Calculated properties

## Mg3RuIr2Sn3 (P-62m, No. 189)
r²SCAN results
unscreened Drude plasma energy: 4.35 eV
minimum Drude plasma frequency over polarization directions: 3.49 eV
lowest-energy plasmon: 16.98 eV
quasi-static Q_LSPR (−ε1/ε2) at 633 nm: 0.14
percentage of solar radiation absorbed by an opaque slab: 43 %
daylight transmittance of a 10 nm film: 33 %

## PbPdO2 (Imma, No. 74)
HSE06+SOC results
intrinsic carrier concentration ni at T = 600 K: 5.1e+15 per cm³
intrinsic carrier concentration ni at T = 900 K: 2.1e+17 per cm³